Simulation summary

Compound & Space group & Functional & Remark & Result \\
\hline
Cu$_6$Pt$_2$Mn & C2/m, No. 12 & r2SCAN+rVV10 & not the ground state; doubtful: it includes the strain energy of another functional's geometry & energy of formation -0.19 eV/atom \\
Cu$_4$SrSb$_4$ & I4/m, No. 87 & PBEsol & - & volume 21.5 Å³/atom \\
Dy$_3$SmNa$_4$S$_8$ & R$\bar{3}$m, No. 166 & r2SCAN shifted to the HSE06 gap & - & refractive index at 589 nm (across c) 2.38; refractive index at 589 nm (along c) 2.23 \\
Ca2Ag3Au2 & C2/m & r2SCAN & - & elastic constant (C46) 8.3 GPa \\